Q: What does derived from r2SCAN and from the RPA on formation and cohesion (on r2SCAN's orbitals) give for cubic PtSbS (No. 198)?
A: The absolute difference between the RPA and DFT formation energies is 0.031 eV per atom.